DFT results

* NaCl-type TmS: r2SCAN+rVV10, from the optical spectrum plasma energy of the free electrons 7.37 eV
* C4 La1 Sr1 (I41/amd): r2SCAN, from the optical spectrum plasma energy of the free electrons 3.45 eV
* Mn5Si3-type Nb5Si3: r2SCAN, from the optical spectrum plasma energy of the free electrons 2.38 eV
* CsCl-type YSb: r2SCAN, from the optical spectrum plasma energy of the free electrons 3.72 eV
* Sc5Sb4S (I4/mmm): r2SCAN+rVV10, from the optical spectrum plasma energy of the free electrons 2.80 eV
* La8Mg2P3S6 (P2/m): r2SCAN+rVV10, from the optical spectrum plasma energy of the free electrons 3.08 eV
* C3 N4 Zr8 (C2/m): r2SCAN, from the optical spectrum plasma energy of the free electrons 3.65 eV
* Si2 Te3 (P63/mmc): r2SCAN, from the optical spectrum plasma energy of the free electrons 3.77 eV